Simulation summary

Formula & Symmetry & System & Theory & Result \\
\hline
In2AlPAs2 & P3m1 & - & optB88-vdW & hole conductivity effective mass (directional harmonic mean) 0.111 mₑ \\
Na$_2$GeN$_2$ & I4/mmm & -1.5% equibiaxial strain in (100) & SOGGA & lowest optical-branch frequency at the BZ center (negative for an imaginary mode) 85.37 cm-1 \\
glassy Si$_{0.72}$Al$_{0.28}$O$_{1.52}$N$_{0.23}$ & - & - & a learned potential & density 2.475 g/cc; number density 74.075 atoms/nm³; ⟨CN_cation⟩ 4.033 \\
Li3Pt2Ge2 & R-3m & - & r²SCAN & platinum 5d density of states at the Fermi energy per eV per platinum atom 0.30; germanium 4s density of states at the Fermi energy per eV per germanium atom 0.066; germanium 4p density of states at the Fermi energy per eV per germanium atom 0.51 \\